Simulation summary

With r2SCAN+U, we obtain for monoclinic Ca2MnPtO6 [No. 12] a sizes of spin moments (with spin-orbit coupling, Mn) of 2.68 μB.
With r²SCAN, we obtain for rhombohedral In6ReO12 [No. 148] a sizes of spin moments (with spin-orbit coupling, Re) of 0.39 μB.
Calculations on BaNp(PO4)2 [C2/c] with r2SCAN+U yield a sizes of spin moments (with spin-orbit coupling, Np) of 2.54 μB.
With r2SCAN+rVV10, we obtain for rhombohedral K3Pu3VS8 [No. 166] a sizes of spin moments (with spin-orbit coupling, Pu) of 4.31 μB, a sizes of spin moments (with spin-orbit coupling, V) of 1.86 μB and a net spin moment (with spin-orbit coupling) of 15.56 μB per formula unit.
Calculations on SrEuNiWO6 [F-43m] with r2SCAN+U yield a sizes of spin moments (with spin-orbit coupling, Eu) of 6.74 μB and a sizes of spin moments (with spin-orbit coupling, Ni) of 1.70 μB.
Calculations on monoclinic CsRb2PuF6 [No. 14] with r²SCAN yield a sizes of spin moments (with spin-orbit coupling, Pu) of 4.22 μB and a net spin moment (with spin-orbit coupling) of 4.86 μB per formula unit.
With r2SCAN+U, we obtain for Rb2CaNpO4 [P2/m] a sizes of spin moments (with spin-orbit coupling, Np) of 2.45 μB and a net spin moment (with spin-orbit coupling) of 2.87 μB per formula unit.
Calculations on BiCrPoO6 [P-31c] with r²SCAN yield a sizes of spin moments (with spin-orbit coupling, Cr) of 2.07 μB.